First-principles data

When MgHg2ZnTe4 (I-4) is calculated with r2SCAN+rVV10, the volume of the conventional unit cell (16 atoms) is 521.0 Å³.
We ran r2SCAN+D4 on AlZrTe3 (R3m) and found that its volume of the conventional unit cell (hexagonal axes) is 455.1 Å³, its number of atoms in the cell is 15 and its volume per atom is 30.34 Å³.